First-principles data

Within DFT-r2SCAN, Y4TaN5 (I4) is found to have a visible transmittance T_vis at a film thickness of 10 nm of 87 %, a width of the photon-energy range with hyperbolic dispersion of 0.00 eV and an interband ε_2 averaged over 800–2500 nm of 10. Within DFT-r2SCAN, SrCa4La (P4/mmm) is found to have a visible transmittance T_vis at a film thickness of 10 nm of 54 %, a width of the photon-energy range with hyperbolic dispersion of 0.00 eV and an interband ε_2 averaged over 800–2500 nm of 33. CuSe (P63mc) was studied in DFT-r2SCAN, where its visible transmittance T_vis at a film thickness of 10 nm equals 86 %, its width of the photon-energy range with hyperbolic dispersion equals 0.01 eV and its interband ε_2 averaged over 800–2500 nm equals 15. Within DFT-r2SCAN, Sc4Zr3TaN8 (R-3m) is found to have a visible transmittance T_vis at a film thickness of 10 nm of 82 %, a width of the photon-energy range with hyperbolic dispersion of 0.00 eV and an interband ε_2 averaged over 800–2500 nm of 11.